Computed values

According to PBEsol, LiLaIn6 (space group P4/mmm) (remark: doubtful: the k-mesh, or the interpolation on it, may be too coarse) has a volume of the unit cell (8 atoms) of 193.7 Å³.

According to mBEEF, CoAgSn4 (space group P4/mmm) has a volume of the unit cell (6 atoms) of 131.5 Å³ and a volume per atom of 21.91 Å³.

At the PBE level, Li2TaPO6 (space group P4/m) shows a volume of the unit cell of 97.09 Å³ and a number of formula units Z of 1.

According to PBEsol, NiSi4 (space group R3m) has a volume of the unit cell (hexagonal axes, Z = 6) of 477.9 Å³.

At the HSE06+D3(BJ) level, Zr2Sn3S4Se6 (space group P3m1) shows a volume of the unit cell (Z = 1) of 348.3 Å³.

According to r²SCAN+rVV10, LaAsO3 (space group Pm-3m) has a volume of the unit cell (5 atoms) of 66.55 Å³ and a volume per atom of 13.31 Å³.

At the PET-MAD-S 1.6+D3(BJ) (machine-learned potential) level, C16H22Br6F2N2Sn (space group P-1) shows a volume of the unit cell of 606.4 Å³ and a number of atoms in the cell of 49.

At the HSEsol level, CsTlCl3 (space group Fm-3m) shows a volume of the unit cell (40 atoms) of 1353 Å³ and a volume per atom of 33.82 Å³.

According to PET-OMAD-S+D3(BJ) (machine-learned potential), ZnTe (space group Pnma) (remark: doubtful: it relaxed to a cell whose proportions differ from the given one's by over 8%) has a volume of the unit cell (8 atoms) of 207.7 Å³ and a volume per atom of 25.96 Å³.

According to PET-MAD-S 1.6 (machine-learned potential), MgZnO2 (space group R-3m) has a volume of the unit cell (hexagonal axes) of 114.4 Å³ and a number of formula units Z of 3.

According to CHGNet 0.3.0 (machine-learned potential), FeCoB2 (space group Pmn2_1) has a volume of the unit cell of 62.98 Å³ and a number of formula units Z of 2.

According to PET-OMat-S+D3(BJ) (machine-learned potential), Hf3ZrS8 (space group C2/m) has a volume of the unit cell of 517.8 Å³, a number of formula units Z of 2 and a volume per atom of 21.58 Å³.

According to r²SCAN+rVV10, CaIrF6 (space group C2/m) has a volume of the unit cell of 212.3 Å³ and a number of atoms in the cell of 16.

According to HSE06, KCuTe (space group P-6m2) has a volume of the unit cell of 88.50 Å³ and a number of atoms in the cell of 3.

According to HSE06, Li2CdSiTe4 (space group I-42m) has a volume of the unit cell (16 atoms) of 487.0 Å³.

According to r2SCAN, LiAlS2 (space group P2_12_12_1) has a volume of the unit cell (16 atoms) of 327.4 Å³.